Simulation summary

Sb2Te3 (P-3m1), at 300 K by r2SCAN+rVV10 → lattice thermal conductivity (a) 2.1 W/(m K), lattice thermal conductivity (b) 2.1 W/(m K), lattice thermal conductivity (c) 0.57 W/(m K) [measured: Sb2Te3 (R-3m): thermal conductivity = 4 W/(m K) (in the basal plane, bulk, approximate), thermal conductivity = 1 W/(m K) (along c, bulk, approximate)]
orthorhombic Na₂Mg₂FeH₈ (Pbam, No. 55), for T = 300 K by DFT-r2SCAN → lattice thermal conductivity 5.7 W/(m K), isotopically pure lattice thermal conductivity 5.7 W/(m K), lattice thermal conductivity in 100 nm grains 4.1 W/(m K), lattice thermal diffusivity 2.6 mm²/s, isochoric heat capacity 2.18 MJ/(m³ K)